Simulation summary

- silicon dioxide (SiO2) (C2/m): DFT-r2SCAN electron effective mass along the c axis 0.60 m_0, me* (⊥ bc) 0.69 m_0, effective electron mass in the b direction 0.79 m_0; vs measured: SiO2 (amorphous): electron mass 0.5 m_e (film, tunnelling effective mass, thermally grown thin oxide, Fowler-Nordheim tunnelling)
- Mg2ZrRh (P4mm): DFT-r2SCAN hyperbolic bandwidth 0.00 eV, mean ε2 over 800–2500 nm (interband only, no Drude term) 35
- indium(III) hydroxide (In(OH)3) (R-3): AM05 mean atomic volume 8.9 Å³/atom
- Sb(0001) on TiC(110) (rock salt structure): r2SCAN+rVV10 interlayer distance at the interface 1.79 Å
- Zr5Sn3P (P63/mcm), neutral P vacancy, P-rich conditions: DFT-r2SCAN formation enthalpy 2.34 eV
- amorphous Ge38Se62: DFT-HSE06 (remark: a learned potential made the glass) calculated band gap excluding tail states 2.070 eV
- purple plague (111) contact to 1L indium monoselenide: r2SCAN+rVV10 unrelaxed interfacial cleavage energy 0.504 J/m2, equilibrium interlayer distance deq 2.61 Å, WF of the contact 4.42 eV, sheet-induced vacuum level shift -0.0610 eV
- NaLiUBr6 (P-31c): r2SCAN+U electron occupation of the 6d subshell per uranium atom 2.2, electron occupation of the 5f subshell per uranium atom 2.8, mean energy of the filled uranium 5f states measured from the valence band edge -0.65 eV, electron occupation of the 4p subshell per bromine atom 5.4, mean energy of the filled bromine 4p states measured from the valence band edge -1.81 eV
- Cs2Y2CaMgSe6 (Amm2): PET-MAD-S 1.6 (machine-learned potential) (remark: without LO-TO splitting) highest phonon wavenumber at q = 0 (without LO–TO splitting) 332 cm^-1
- Y2VB6 (P6/mmm): DFT-r2SCAN Y 4d partial density of states at the Fermi level per eV per Y atom 0.39, V 3d partial density of states at the Fermi level per eV per V atom 0.39, B 2p partial density of states at the Fermi level per eV per B atom 0.087
- thallium chloride (100) [Pm-3m] with a Bi2TeO5(100) [Aem2] overlayer: r2SCAN+rVV10 work of separation per unit area 0.26 J/m2, shortest film–substrate distance 2.89 Å, interfacial dipole energy 0.17 eV
- TlPtF6 (R-3): DFT-r2SCAN Pugh ratio (K/G) 2.02, compressional wave velocity 2.18 km s⁻¹, transverse elastic wave velocity vt 1.19 km s⁻¹, mean sound velocity vm 1.33 km s⁻¹, T_Debye 157 K, minimum phonon thermal conductivity 0.40 W/mK